First-principles data

| Crystal | Space group | Theory | Result |
|---|---|---|---|
| Nb14BeAl6C7 | P63/m, #176 | DFT-PBEsol | D_calc 6.49 g cm⁻³; DOS at the Fermi level 0.42 per eV per atom |
| V5MoGe2 | P-4m2 | DFT-r2SCAN | Im ε_inter at ħω = 3 eV 23; Im ε_inter at ħω = 5 eV 8.4 |
| CaIrBi2 | P4/nmm, #129 | r2SCAN+rVV10 | unscreened Drude plasma energy 5.31 eV; lowest principal unscreened plasma frequency 2.33 eV; lowest plasmon excitation energy 14.13 eV; −Re(ε)/Im(ε) at a wavelength of 633 nm 0.20; absorptance averaged over the solar spectrum in the opaque limit 35 %; light transmittance τv of a 10 nm layer 29 % |
| PON | P1, #1 | DFT-r2SCAN | energy offset between the first and second valence bands 0.12 eV |